Computed values

At the DFT (LDA) level, the (100) surface plane of Cu2Ru3O8 in C2/m, no. 12 (9.4 Å thin film) shows a DOS near EF (about ±0.2 eV) of 0.699 states/eV per atom, a spin polarization ratio near the Fermi energy of -23.69 % and a maximum local spin moment of 0.747 μ_B.